1. HfPbO4 (space group Cmmm): r2SCAN unit cell volume (12 atoms) 159.0 Å³
2. NiGe2 (space group I4/mmm): PBEsol conventional cell volume 87.39 Å³, number of atoms in the cell 6
3. LaO4Ta (space group P2_1/c): r2SCAN unit-cell volume 169.3 Å³, number of formula units Z 2
4. Mg2Pd3Sb (space group P-3m1): HSE06 cell volume V (6 atoms) 99.37 Å³
5. CCrMoN (space group P3m1): MACE-MPA-0 (machine-learned potential) volume of the unit cell (4 atoms) 36.96 Å³
6. HgS (space group Pnma): HSE06+D3 volume of the unit cell (8 atoms) 208.9 Å³
7. As8B2C8Hg (space group P-3m1): r2SCAN+D3(BJ) conventional cell volume 493.3 Å³, number of formula units Z 1
8. MgZn3S4 (space group P3m1): PBE unit cell volume (8 atoms) 167.2 Å³
9. Al5Ni6Sn (space group Cmmm): r2SCAN cell volume V (Z = 2) 296.4 Å³
10. CGeSi2 (space group P3m1): PBE+D3(BJ) unit-cell volume (4 atoms) 60.20 Å³
11. AsNbPTa (space group Cm): PBEsol unit cell volume 391.3 Å³, number of formula units Z 6, volume per atom 16.31 Å³
12. Co13Mn4Pr2 (space group R3m): r2SCAN unit cell volume (hexagonal axes) 783.2 Å³, number of atoms in the cell 57
13. Br2Fr3H (space group P-3m1): PET-MAD-S 1.6 (machine-learned potential) unit cell volume (Z = 1) 259.5 Å³
14. Al2BiSb (space group I-42d): r2SCAN cell volume 492.8 Å³, number of formula units Z 4
15. PbGe4Se2Te3 (space group I4mm): LDA unit-cell volume (Z = 2) 524.1 Å³
16. Al3CuGa2Mg3 (space group P-62m): rev-vdW-DF2 volume of the unit cell (Z = 1) 157.9 Å³
17. TiW4 (space group I4/m): PET-MAD-S 1.6 (machine-learned potential) unit cell volume 159.8 Å³, number of formula units Z 2, volume per atom 15.98 Å³
18. HfN2Nb (space group P-6m2): PBE unit cell volume 44.68 Å³, number of formula units Z 1
19. fluorite-type SrCl2 (space group Fm-3m): r2SCAN+rVV10 cell volume V 335.8 Å³, number of formula units Z 4, volume per atom 27.98 Å³
20. RhRu3 (space group P63/mmc): PBEsol cell volume V 106.8 Å³, number of atoms in the cell 8
21. BFePt (space group Fmmm): PBE unit-cell volume (Z = 8) 265.6 Å³
22. CNTi2 (space group P4/mmm): MACE-MPA-0 (machine-learned potential) volume of the unit cell 39.37 Å³, number of formula units Z 1
23. MoNi4Pd2Zn (space group P-4m2): PBEsol volume of the conventional unit cell (8 atoms) 98.27 Å³, volume per atom 12.28 Å³
24. RbLaSe2 (space group R-3m): HSE06 unit cell volume (hexagonal axes) 411.1 Å³, number of atoms in the cell 12